PET-OMat-S (machine-learned potential) run on C2 Ge1 Pb2 Sn1 in P3m1 finished: volume of the conventional unit cell = 133.1 Å³, number of formula units Z = 1, volume per atom = 22.18 Å³
r2SCAN+U+rVV10 run on Br6 K1 Mg1 Mn1 in P-31c finished: volume of the conventional unit cell (Z = 2) = 556.2 Å³